Simulation summary

r2SCAN meta-GGA gives an orthorhombic Sr₅In(010) slab [Pnma] (remark: on (010), nearest to Sr) a barrier to splitting gaseous N2 in r2SCAN of 0.01 eV.